Computed values

| Crystal | Space group | Method | Log moment slope with log volume | Hydrostatic bulk modulus [GPa] |
|---|---|---|---|---|
| orthorhombic V₄WAl | No. 65 | DFT (r2SCAN) | 8.67 | 177 |
| monoclinic Ca₂NiVO₆ | No. 11 | r²SCAN+U | 1.80 | 168 |
| tetragonal FeCu₂Al₄ | No. 139 | DFT (r2SCAN) | 1.64 | 119 |
| HfZr2CoRh2Al3 | Amm2 | DFT (r2SCAN) | 5.43 | 157 |
| rhombohedral NbW₂Se₂S₄ | No. 160 | r²SCAN+rVV10 | 0.99 | 40.2 |
| orthorhombic YCo₂Zn₁₀ | No. 69 | DFT (r2SCAN) | 0.76 | 105 |